Within r2SCAN meta-GGA, CsIn<sub>3</sub>F<sub>10</sub> [Pmma, No. 51] is found to have a main component V<sub>zz</sub> of the EFG tensor at Cs of -7.12 ×10²¹ V/m², an electric field gradient asymmetry η at the cesium nucleus of 0.48, an absolute value of the nuclear quadrupole coupling constant of cesium of 0.590 MHz and a highest Cs NQR frequency of 0.123 MHz.

CaZn<sub>2</sub> [Imma, No. 74] was studied in RPBE, where its rigidity modulus μ of the isotropic aggregate equals 21.5 GPa, its effective isotropic Young modulus Y equals 54.4 GPa, its isotropic Poisson ratio ν equals 0.264, its elastic stiffness c11 equals 86.9 GPa, its elastic stiffness c12 equals 12.2 GPa and its elastic stiffness c13 equals 30.0 GPa.

A N-for-O substitution (N<sub>O</sub>) in CsAgO [I4/mmm, No. 139] (in the growth environment that most promotes this defect) was studied in r²SCAN+rVV10 with HSE06 band edges, where its defect formation energy E^f for a mid-gap Fermi level equals 3.46 eV.

BaAg2SnTe3Se [P1] was studied in r²SCAN+rVV10, where its bulk modulus divided by modulus of rigidity equals 2.41, its longitudinal sound velocity equals 2.76 km/s, its transverse speed of sound equals 1.43 km/s, its average sound velocity equals 1.60 km/s, its T<sub>Debye</sub> equals 150 K and its κ<sub>min</sub> equals 0.31 W/(m K).